Simulation summary

formula & space group & functional & result \\
\hline
KLi2LuSb2 & P-3m1 & DFT-r2SCAN & cell volume V (Z = 1) 160.4 Å³ \\
In$_4$P$_2$AsSb & P3m1, trigonal & PET-OMAD-S (machine-learned potential) & cell volume V 225.9 Å³; number of formula units Z 1; volume per atom 28.24 Å³ \\
Hf$_2$PtH$_2$ & I4/mmm, tetragonal & SevenNet-0 (machine-learned potential) & cell volume V (10 atoms) 130.9 Å³ \\
Rb$_2$LiNF$_6$ & Fm$\bar{3}$m, cubic & DFT-r2SCAN & cell volume V (40 atoms) 517.4 Å³ \\
ZrTiGe2Si2 & C2/m & PET-OMAD-S (machine-learned potential) & cell volume V 191.6 Å³; number of formula units Z 2 \\
Ti$_4$ZnSnC$_2$ & P$\bar{6}$m2, hexagonal & PET-OMat-S (machine-learned potential) & cell volume V 115.9 Å³; number of formula units Z 1; volume per atom 14.49 Å³ \\
L10 VPt & - & DFT-r2SCAN & cell volume V (Z = 1) 28.07 Å³ \\
In2AlGaN4 & P3m1 & GFN1-xTB (tight binding) & cell volume V (8 atoms) 119.3 Å³ \\
Ca$_2$PdSe & R$\bar{3}$m, rhombohedral & DFT-PBEsol & cell volume V (hexagonal axes) 298.3 Å³; number of formula units Z 3 \\
Zr$_3$Fe$_2$SiP$_2$ & Cmcm, orthorhombic & DFT-PBE & cell volume V (32 atoms) 484.5 Å³; volume per atom 15.14 Å³ \\
Nb$_2$MnB$_2$ & P4/mbm, tetragonal & MACE-MPA-0 (machine-learned potential) & cell volume V (10 atoms) 113.6 Å³ \\
Hg$_6$S$_4$SeTe & P3m1, trigonal & DFT-PBEsol & cell volume V (Z = 1) 330.9 Å³ \\
PrPtSn & P$\bar{6}$2m, hexagonal & DFT-PBE & cell volume V (9 atoms) 209.4 Å³ \\
KAsS2 & P-3m1 & SCAN & cell volume V 91.73 Å³; number of formula units Z 1 \\
K2TeBr4I2 & C2/m & DFT-HSE06 & cell volume V (Z = 2) 711.4 Å³ \\
Cr$_7$Ge & Pm$\bar{3}$, cubic & PET-OMat-S (machine-learned potential) & cell volume V (8 atoms) 94.72 Å³ \\
body-centered cubic Na & - & PBE0 & cell volume V (2 atoms) 75.34 Å³ \\
Ga$_2$AlAs$_3$ & P3m1, trigonal & PET-OMat-S (machine-learned potential) & cell volume V (6 atoms) 142.3 Å³ \\
YInSi2O7 & C2 & DFT-PBEsol & cell volume V 273.7 Å³; number of atoms in the cell 22; volume per atom 12.44 Å³ \\
AgInTe$_2$ & R3m, rhombohedral & DFT (LDA) & cell volume V (hexagonal axes) 380.3 Å³; number of formula units Z 3; volume per atom 31.69 Å³ \\
Zr$_6$NiTe$_2$ & P$\bar{6}$2m, hexagonal & DFT-r2SCAN & cell volume V (9 atoms) 191.3 Å³ \\
MgGa$_6$Sn$_2$ & C2/m, monoclinic & DFT-r2SCAN & cell volume V (18 atoms) 367.4 Å³ \\
YAgS$_2$ & C2/m, monoclinic & DFT-PBEsol & cell volume V 356.3 Å³; number of formula units Z 4 \\
NbPt & P2/m & DFT-r2SCAN & cell volume V (Z = 3) 97.17 Å³ \\